Task: estimate the DFT (LDA) result for orthorhombic MgCdZn3Te5 (space group Imm2, #44).
Answer: unit cell volume (20 atoms) 600.2 Å³